Calculations on Nd2O2(O2) (C2/m, no. 12) with the study of doping limits (r²SCAN, against HSE06's band edges) yield a p-type doping limit above the valence-band top of 0.40 eV.
With the study of doping limits (r²SCAN+rVV10, against HSE06's band edges), we obtain for GeSiTe2Se2 (C2) a p-type doping limit above the valence-band top of 0.11 eV.
With the study of doping limits (r²SCAN, against HSE06's band edges), we obtain for the iridium germanide Ir4Ge5 (P-4c2, no. 116) a p-type doping limit above the valence-band top of -0.39 eV.